r2SCAN with HSE06 band edges gives oxygen-site fluorine in CaLu2O4 in Pnma, no. 62 (4c site (0.49, 0.25, 0.29), most favorable growth conditions for this defect) (remark: further charges may be stable) an E_f(q = +1, EF = E_VBM) of -3.79 eV.
r²SCAN predicts that CaY2Cu4Ga2 in C2/m, no. 12 has a gallium 4p occupation number per atom of 3.1 and a barycentre of the filled part of the Ga 4p band referenced to the Fermi energy of -2.54 eV.